Q: What does r²SCAN give for Ag2BeSiSe4 (I-4) (at 300 K)?
A: The median heat-carrier MFP is 7.1 nm, the median group velocity vg of the heat carriers is 1.4 km s⁻¹ and the median lifetime of heat-carrying phonons is 5.0 ps.

Task: estimate the r2SCAN+rVV10 result for Ge8SeTe7 (#160) (T = 300 K).
Answer: median heat-carrier MFP 16 nm, median group velocity vg of the heat carriers 1.6 km s⁻¹ and median lifetime of heat-carrying phonons 9.0 ps

Q: What does r²SCAN give for Ca3CuIrO6 (#15) (T = 600 K)?
A: The median heat-carrier MFP is 8.8 nm, the median group velocity vg of the heat carriers is 2.9 km s⁻¹ and the median lifetime of heat-carrying phonons is 2.3 ps.

Task: estimate the r2SCAN+rVV10 result for As4GeHg2Si (#82) (T = 300 K).
Answer: median heat-carrier MFP 14 nm, median group velocity vg of the heat carriers 1.6 km s⁻¹ and median lifetime of heat-carrying phonons 11 ps